{"formula": "Y6SiSe5", "sg": "C2/m", "xc": "r2SCAN", "ratio of absorption cross-section to particle volume for a small sphere suspended in water at wavelengths of 400 to 700 nm [μm²/μm³]": 19, "ratio of absorption cross-section to particle volume for a small sphere suspended in water at wavelengths of 700 to 1350 nm [μm²/μm³]": 24}